DFT results

| formula | space group | functional | result |
|---|---|---|---|
| BaMgIn3 | I4mm | DFT-r2SCAN | average Bader charge of Ba 1.21 e; average Bader charge of Mg 1.30 e; average Bader charge of In -0.84 e |
| Na₂Ni₂B₁₂O₂₁ | C2/c | r2SCAN+U | average Bader charge of Na 0.91 e; average Bader charge of Ni 1.40 e; average Bader charge of B 2.43 e; average Bader charge of O -1.61 e |
| ScNbSb | Pnma | DFT-r2SCAN | average Bader charge of Sc 1.45 e; average Bader charge of Nb 0.21 e; average Bader charge of Sb -1.65 e |
| Mn₅Te₈ | P3̄m1 | r2SCAN+rVV10 | average Bader charge of Mn 0.91 e; average Bader charge of Te -0.57 e |
| C₁₅H₁₃ClN₂O₂S | P1̄ | r2SCAN+rVV10 | average Bader charge of C 0.23 e; average Bader charge of H 0.14 e; average Bader charge of O -1.18 e; average Bader charge of N -1.32 e; average Bader charge of S -0.01 e; average Bader charge of Cl -0.22 e |
| Sr4Ni3O9 | P321 | r2SCAN+U | average Bader charge of Sr 1.61 e; average Bader charge of Ni 1.40 e; average Bader charge of O -1.19 e |
| Sr2Pd5Pt5 | Pmmm | DFT-r2SCAN | average Bader charge of Sr 1.46 e; average Bader charge of Pd -0.16 e; average Bader charge of Pt -0.42 e |
| Sc₂ZrCo₃ | P3̄m1 | DFT-r2SCAN | average Bader charge of Sc 1.45 e; average Bader charge of Zr 1.32 e; average Bader charge of Co -1.41 e |
| W₃Ru₃Ir₂ | Pmmm | DFT-r2SCAN | average Bader charge of W 0.88 e; average Bader charge of Ru -0.24 e; average Bader charge of Ir -0.95 e |
| TlICl₄ | Fddd | r2SCAN+rVV10 | average Bader charge of Tl 0.79 e; average Bader charge of I 1.18 e; average Bader charge of Cl -0.49 e |
| Cr₂O(PO₄) | C2/c | r2SCAN+U | average Bader charge of Cr 1.72 e; average Bader charge of P 3.90 e; average Bader charge of O -1.47 e |
| NdPdZn | P6̄2m | DFT-r2SCAN | average Bader charge of Nd 1.46 e; average Bader charge of Pd -1.27 e; average Bader charge of Zn -0.18 e |
| Ba₂CuMo₂F₁₄ | C2/c | r2SCAN+U | average Bader charge of Ba 1.78 e; average Bader charge of Cu 1.39 e; average Bader charge of Mo 2.61 e; average Bader charge of F -0.73 e |
| Cu₃ZnTe₄ | P4̄3m | DFT-r2SCAN | average Bader charge of Cu 0.19 e; average Bader charge of Zn 0.55 e; average Bader charge of Te -0.28 e |
| CoSnS | P2₁/c | DFT-r2SCAN | average Bader charge of Co 0.10 e; average Bader charge of Sn 0.66 e; average Bader charge of S -0.76 e |
| FeGeF4 | Pmn21 | r2SCAN+U | average Bader charge of Fe 1.60 e; average Bader charge of Ge 1.55 e; average Bader charge of F -0.79 e |
| C₁₄H₁₄BrFO | P1 | r2SCAN+rVV10 | average Bader charge of C 0.09 e; average Bader charge of H 0.05 e; average Bader charge of O -1.21 e; average Bader charge of Br -0.10 e; average Bader charge of F -0.69 e |
| Zr₂Pd₂Cu₂InAl | P4̄m2 | DFT-r2SCAN | average Bader charge of Zr 1.59 e; average Bader charge of Pd -1.50 e; average Bader charge of Cu -0.67 e; average Bader charge of In 0.03 e; average Bader charge of Al 1.14 e |
| KMg₄(PO₄)₃ | Pnnm | DFT-r2SCAN | average Bader charge of K 0.89 e; average Bader charge of Mg 1.78 e; average Bader charge of P 3.88 e; average Bader charge of O -1.64 e |
| YScRh₂ | Fm3̄m | DFT-r2SCAN | average Bader charge of Y 1.61 e; average Bader charge of Sc 1.57 e; average Bader charge of Rh -1.59 e |
| Sr₃PtIn | C2/m | DFT-r2SCAN | average Bader charge of Sr 1.20 e; average Bader charge of Pt -1.81 e; average Bader charge of In -1.79 e |
| C14H14ClNO6 | P-1 | r2SCAN+rVV10 | average Bader charge of C 0.48 e; average Bader charge of H 0.15 e; average Bader charge of O -1.20 e; average Bader charge of N -1.37 e; average Bader charge of Cl -0.27 e |
| La₂O₂(O₂) | Amm2 | DFT-r2SCAN | average Bader charge of La 2.11 e; average Bader charge of O -1.06 e |
| PrCu₂Ge₂ | I4/mmm | DFT-r2SCAN | average Bader charge of Pr 1.54 e; average Bader charge of Cu -0.17 e; average Bader charge of Ge -0.60 e |
| Co₃Ge | Fm3̄m | DFT-r2SCAN | average Bader charge of Co 0.00 e; average Bader charge of Ge -0.01 e |
| K2GdCl5 | Pnma | r2SCAN+rVV10 | average Bader charge of K 0.86 e; average Bader charge of Gd 2.11 e; average Bader charge of Cl -0.77 e |
| Sc₄MgPdZn₂ | R3̄m | DFT-r2SCAN | average Bader charge of Sc 1.40 e; average Bader charge of Mg 1.11 e; average Bader charge of Pd -2.16 e; average Bader charge of Zn -2.27 e |
| SrTiV2O8 | C2/m | DFT-r2SCAN | average Bader charge of Sr 1.71 e; average Bader charge of Ti 2.41 e; average Bader charge of V 2.27 e; average Bader charge of O -1.08 e |
| K4YNp3O12 | C2/m | r2SCAN+U | average Bader charge of K 0.86 e; average Bader charge of Y 2.27 e; average Bader charge of Np 2.79 e; average Bader charge of O -1.17 e |
| delafossite-type copper tantalum nitride | - | DFT-r2SCAN | average Bader charge of Cu 0.57 e; average Bader charge of Ta 2.66 e; average Bader charge of N -1.61 e |
| YPt₂Zn₃ | Immm | DFT-r2SCAN | average Bader charge of Y 1.79 e; average Bader charge of Pt -1.34 e; average Bader charge of Zn 0.30 e |
| LuIn₃ | Pm3̄m | DFT-r2SCAN | average Bader charge of Lu 1.41 e; average Bader charge of In -0.47 e |